C10H20Cl2N2O2Si2 (space group P21/c) was studied in r2SCAN+rVV10, where its number of 2p electrons per nitrogen atom in filled states equals 3.1, its normalized first moment of the occupied N 2p projected density of states about the VBM equals -4.78 eV, its number of 1s electrons per hydrogen atom in filled states equals 0.7, its normalized first moment of the occupied H 1s projected density of states about the VBM equals -5.08 eV, its number of 3p electrons per silicon atom in filled states equals 1.7 and its normalized first moment of the occupied Si 3p projected density of states about the VBM equals -3.85 eV.

Within r2SCAN+U, NiCoAsO₆ (space group P3̄1c, No. 163) is found to have a number of 4p electrons per arsenic atom in filled states of 1.1, a normalized first moment of the occupied As 4p projected density of states about E_F of -5.97 eV, a number of 2p electrons per oxygen atom in filled states of 4.9 and a normalized first moment of the occupied O 2p projected density of states about E_F of -3.44 eV.

Within r2SCAN+rVV10, FeSb₂Se₄ (space group C2/m, No. 12) is found to have a number of 3d electrons per iron atom in filled states of 6.4, a normalized first moment of the occupied Fe 3d projected density of states about the VBM of -3.06 eV, a number of 5s electrons per antimony atom in filled states of 1.9, a normalized first moment of the occupied Sb 5s projected density of states about the VBM of -9.03 eV, a number of 5p electrons per antimony atom in filled states of 2.5 and a number of 4p electrons per selenium atom in filled states of 4.6.

Within r2SCAN+U, CdFeTi(PO₄)₃ (space group R3c, No. 161) is found to have a number of 3p electrons per phosphorus atom in filled states of 1.0, a normalized first moment of the occupied P 3p projected density of states about the VBM of -5.22 eV, a number of 2p electrons per oxygen atom in filled states of 5.1 and a normalized first moment of the occupied O 2p projected density of states about the VBM of -3.03 eV.

Within r2SCAN+rVV10, FrK₃Se₂ (space group Pmc2₁, No. 26) is found to have a number of 3p electrons per potassium atom in filled states of 6.0, a normalized first moment of the occupied K 3p projected density of states about the VBM of -13.61 eV, a number of 4p electrons per selenium atom in filled states of 5.4 and a normalized first moment of the occupied Se 4p projected density of states about the VBM of -0.46 eV.

Within DFT-r2SCAN, LaAgAl (space group C2/m, No. 12) is found to have a number of 5d electrons per lanthanum atom in filled states of 2.2, a normalized first moment of the occupied La 5d projected density of states about E_F of -1.90 eV, a number of 4f electrons per lanthanum atom in filled states of 0.1, a normalized first moment of the occupied La 4f projected density of states about E_F of -1.47 eV, a number of 4d electrons per silver atom in filled states of 9.7 and a normalized first moment of the occupied Ag 4d projected density of states about E_F of -5.10 eV.

CuPSe₃ (space group C2/m, No. 12) was studied in r2SCAN+rVV10, where its number of 3d electrons per copper atom in filled states equals 9.6, its normalized first moment of the occupied Cu 3d projected density of states about the VBM equals -2.59 eV, its number of 3p electrons per phosphorus atom in filled states equals 3.1, its number of 4p electrons per selenium atom in filled states equals 4.4 and its normalized first moment of the occupied Se 4p projected density of states about the VBM equals -3.09 eV.

Ce₂Sn₅ (space group Cmmm, No. 65) was studied in DFT-r2SCAN, where its number of 5d electrons per cerium atom in filled states equals 2.4, its normalized first moment of the occupied Ce 5d projected density of states about E_F equals -2.63 eV, its number of 4f electrons per cerium atom in filled states equals 1.2, its normalized first moment of the occupied Ce 4f projected density of states about E_F equals -0.42 eV, its number of 5s electrons per tin atom in filled states equals 1.5 and its normalized first moment of the occupied Sn 5s projected density of states about E_F equals -7.06 eV.